Within r2SCAN, Ba2RhTaO6 in P63/mmc is found to have an electronic permittivity of 5.49, an ionic permittivity of 19.2, a refractive index of 2.34, a birefringence of 0.113, a reflectance below the gap of 0.161 and an electronic polarisability of 19.7 Å³ per formula unit. Sr2CaBN3 in P4/mmm was studied in HSE06, where its electronic permittivity equals 4.67, its refractive index equals 2.16, its birefringence equals 0.382, its reflectance below the gap equals 0.135 and its electronic polarisability equals 15.2 Å³ per formula unit. Within PBEsol+U, MgFe2O5 in Cmcm is found to have an electronic permittivity of 12.5, an ionic permittivity of 17.8, a refractive index of 3.54, a birefringence of 0.337, a reflectance below the gap of 0.313 and an electronic polarisability of 16.6 Å³ per formula unit. Ba4AgAuO6 in Cmcm was studied in r2SCAN, where its electronic permittivity equals 4.96, its ionic permittivity equals 11.5, its refractive index equals 2.23, its birefringence equals 0.065, its reflectance below the gap equals 0.145 and its electronic polarisability equals 29.9 Å³ per formula unit. MgRhAsO6 in P-31c was studied in PBEsol+U, where its electronic permittivity equals 38.5, its ionic permittivity equals 11.6, its refractive index equals 6.21, its birefringence equals 3.062, its reflectance below the gap equals 0.522 and its electronic polarisability equals 20.7 Å³ per formula unit. Within HSE06, NaNdFeWO6 in P21 is found to have an electronic permittivity of 4.42, a refractive index of 2.10, a birefringence of 0.101, a reflectance below the gap of 0.126 and an electronic polarisability of 15.4 Å³ per formula unit. ZnFeCrO4 in Imma was studied in r²SCAN+U and HSE06, where its electronic permittivity equals 4.58, its ionic permittivity equals 7.55, its refractive index equals 2.14, its birefringence equals 0.007, its reflectance below the gap equals 0.132 and its electronic polarisability equals 9.58 Å³ per formula unit. Within HSE06, MnC12N4H8Se2Cl2 in P-1 is found to have an electronic permittivity of 3.40, a refractive index of 1.84, a birefringence of 0.423, a reflectance below the gap of 0.088 and an electronic polarisability of 37.1 Å³ per formula unit.